DFT results

[r²SCAN, quasi-harmonic to first order, at constant pressure, with the electrons' part, if any] LuOs2Si2 (I4/mmm): heat capacity at constant pressure at 300 K by r2SCAN = 113.0 J/(mol K)
[r²SCAN, quasi-harmonic to first order, at constant pressure, with the electrons' part, if any] Ti5Te4 (I4/m): heat capacity at constant pressure at 300 K by r2SCAN = 221.4 J/(mol K)